First-principles data

Compound & Symmetry & Method & Result \\
\hline
ordered Si0.125Ge0.875 & P3m1 & DFT-PBE & volume of the unit cell (8 atoms) 187.4 Å³ \\
TiRhCu & I4mm & DFT-PBEsol & volume of the conventional unit cell (6 atoms) 81.16 Å³ \\
Rh7Zn & Fm-3m & HSE12s & unit-cell volume 427.9 Å³; number of formula units Z 4 \\
HfNb3Si2Ge2 & Pm & rev-vdW-DF2 & volume of the conventional unit cell (8 atoms) 133.9 Å³; volume per atom 16.74 Å³ \\
pyrite-type ZnS2 & - & revPBE & volume of the conventional unit cell 222.2 Å³; number of formula units Z 4 \\
LaIr3 & R-3m & DFT-PBEsol & cell volume (hexagonal axes, 36 atoms) 653.1 Å³ \\
Sr2TiNbO6 & P4/mmm & SevenNet-0 (machine-learned potential) & volume of the unit cell 130.2 Å³; number of atoms in the cell 10 \\
KSc2F7 & Cmmm & DFT-r2SCAN & volume of the conventional unit cell (20 atoms) 279.4 Å³; volume per atom 13.97 Å³ \\